Simulation summary

crystal & symmetry & method & result \\
\hline
tetragonal TaCoNi₂ & I4̄m2 & EAM (force field) & volume of the unit cell 96.16 Å³; number of formula units Z 2 \\
InGaTeS5 & P1 & DFT (PBEsol) & unit cell volume 209.3 Å³; number of formula units Z 1 \\
orthorhombic TiGeSi₂O₈ & Immm & MACE-MPA-0 (machine-learned potential) & unit-cell volume (Z = 2) 217.5 Å³; volume per atom 9.063 Å³ \\
GaVO4 & Fd-3m & DFT (PBEsol) & unit cell volume 551.3 Å³; number of formula units Z 8; volume per atom 11.48 Å³ \\
trigonal V₃MnGa₂C₂ & P3m1 & r2SCAN meta-GGA & unit cell volume 93.84 Å³; number of atoms in the cell 8; volume per atom 11.73 Å³ \\
tetragonal SrCuNiAs₂ & I4̄m2 & PET-OMat-S (machine-learned potential) & unit-cell volume (10 atoms) 183.3 Å³ \\
SrMgCr2O8 & I-4m2 & HSE06 hybrid DFT & unit cell volume 325.5 Å³; number of formula units Z 2; volume per atom 13.56 Å³ \\
tetragonal CaMgZn₂Ga & I4̄m2 & r2SCAN+D4 & unit cell volume 200.3 Å³; number of atoms in the cell 10 \\
CoNi2Al3 & P-3m1 & HSE06 hybrid DFT & cell volume 69.33 Å³; number of formula units Z 1 \\
RuPd3Ge4 & Pm & PET-MAD-S 1.6 (machine-learned potential) & cell volume 126.4 Å³; number of formula units Z 1 \\
monoclinic Cs₂ZnSiTe₄ & C2 & r2SCAN+rVV10 & volume of the conventional unit cell (Z = 2) 621.3 Å³ \\
cubic ThRhAs & F4̄3m & DFT (PBEsol) & unit cell volume (12 atoms) 267.2 Å³; volume per atom 22.27 Å³ \\
rhombohedral CdZnGe₂O₆ & R3 & MACE-MPA-0 (machine-learned potential) & unit-cell volume (hexagonal axes) 334.2 Å³; number of formula units Z 3 \\
orthorhombic CaIn₂Te₄ & Cccm & r2SCAN+rVV10 & unit-cell volume 949.5 Å³; number of formula units Z 4 \\
quartz (SiO₂) & P3₁21 & PBE+D3(BJ) & unit cell volume (Z = 3) 109.3 Å³ \\
tetragonal K₂Cu₂TiS₄ & P4₂/mcm & r2SCAN meta-GGA & unit-cell volume (Z = 2) 393.7 Å³ \\